Calculated properties

r2SCAN+rVV10 predicts that TlInGeSe3 in P21/m has a unit cell volume of 326.5 Å³ and a number of formula units Z of 2.